Simulation summary

sodium copper trifluoride (space group #62) was studied in PBEsol (remark: doubtful: it relaxed to a cell whose proportions differ from the given one's by over 8%), where its unit cell volume equals 229.6 Å³ and its number of atoms in the cell equals 20. Within r2SCAN, FePdPt₄ (space group #123) is found to have a unit cell volume of 88.68 Å³ and a number of atoms in the cell of 6. Within r2SCAN, Mn₃Ge₂O₁₀ (space group #8) is found to have a unit cell volume (60 atoms) of 733.8 Å³. RbBrF (space group #139) was studied in HSE06, where its unit cell volume equals 331.3 Å³, its number of atoms in the cell equals 12 and its volume per atom equals 27.61 Å³. Ra2Ba2O(O2)3 (space group Pmma) was studied in r²SCANh, where its unit cell volume (22 atoms) equals 416.2 Å³ and its volume per atom equals 18.92 Å³. CsCuThSe₃ (space group #63) was studied in r²SCAN+rVV10, where its unit cell volume equals 723.4 Å³ and its number of formula units Z equals 4. BaSr₄O₅ (space group #166) was studied in r²SCANh, where its unit cell volume (hexagonal axes, 30 atoms) equals 535.5 Å³. BaMg2As2 (space group I4/mmm) was studied in HSE06, where its unit cell volume equals 258.0 Å³ and its number of atoms in the cell equals 10. Within r2SCAN, Ca₂Zn₃S₄Te (space group #160) is found to have a unit cell volume (hexagonal axes, Z = 3) of 758.8 Å³ and a volume per atom of 25.29 Å³. Within PBEsol, W₃MoO₁₂ (space group #25) is found to have a unit cell volume of 222.9 Å³ and a number of formula units Z of 1. Within SevenNet-0 (machine-learned potential), ZnTiO3 (space group P-1) is found to have a unit cell volume (10 atoms) of 147.4 Å³. Al₃B₅As₈ (space group #6) was studied in rev-vdW-DF2, where its unit cell volume equals 272.9 Å³ and its number of atoms in the cell equals 16. Within r2SCAN, LiAg₃ (space group #221) is found to have a unit cell volume of 66.12 Å³ and a number of atoms in the cell of 4. Within LDA, GaB₃N₂As₂ (space group #44) is found to have a unit cell volume (16 atoms) of 239.6 Å³. Within HSE06, Pd7CuAu (space group Cm) is found to have a unit cell volume of 268.8 Å³ and a number of atoms in the cell of 18. layered perovskite strontium orthotitanate was studied in PBEsol, where its unit cell volume equals 187.2 Å³ and its number of formula units Z equals 2. Within PBEsol, TaWMn2 (space group Fm-3m) is found to have a unit cell volume (16 atoms) of 214.7 Å³. Within r²SCAN+D3(BJ), W₄MoS₆Te₄ (space group #8) is found to have a unit cell volume of 637.6 Å³, a number of atoms in the cell of 30 and a volume per atom of 21.25 Å³. Within MACE-MPA-0 (machine-learned potential), Na₂Li₂OS (space group #166) is found to have a unit cell volume (hexagonal axes, Z = 3) of 304.5 Å³. Sr₃In₄O₉ (space group #155) was studied in SevenNet-l3i5 (machine-learned potential), where its unit cell volume (hexagonal axes) equals 731.1 Å³ and its number of formula units Z equals 3. Within PET-OMAD-S (machine-learned potential), Cd₂Hg₃Zn₃S₈ (space group #156) is found to have a unit cell volume (16 atoms) of 364.5 Å³. ZrTiNi₄Te₆ (space group #6) was studied in rev-vdW-DF2, where its unit cell volume (12 atoms) equals 275.5 Å³. lithium molybdenum selenide (space group #147) was studied in r²SCANh, where its unit cell volume equals 296.4 Å³, its number of formula units Z equals 2 and its volume per atom equals 21.17 Å³. TaGa (space group #123) was studied in PET-OMat-S (machine-learned potential), where its unit cell volume equals 33.37 Å³, its number of formula units Z equals 1 and its volume per atom equals 16.68 Å³. Within LDA, 1T-hafnium disulfide (space group #164) is found to have a unit cell volume of 61.96 Å³ and a number of atoms in the cell of 3. Pb6WO6(BO3)2 (space group Cmcm) was studied in r²SCAN+rVV10, where its unit cell volume (Z = 4) equals 1353 Å³ and its volume per atom equals 16.11 Å³. Within r2SCAN, Ho₂ScOsB₈ (space group #26) is found to have a unit cell volume (24 atoms) of 254.2 Å³. Within r2SCAN, Sr4GeSi (space group R-3m) is found to have a unit cell volume (hexagonal axes) of 668.2 Å³, a number of formula units Z of 3 and a volume per atom of 37.12 Å³. sodium lanthanum titanate (space group #146) was studied in SevenNet-0+D3(BJ) (machine-learned potential), where its unit cell volume (hexagonal axes, 30 atoms) equals 347.4 Å³. TiWAlC (space group P-3m1) was studied in optB86b-vdW, where its unit cell volume (Z = 2) equals 107.4 Å³. Within r²SCAN+D3(BJ), C₅H₆N₂S₅ (space group #2) is found to have a unit cell volume (Z = 2) of 500.8 Å³. Within PBEsol, HfZr₃N₄Se₂ (space group #8) is found to have a unit cell volume of 298.3 Å³ and a number of formula units Z of 2.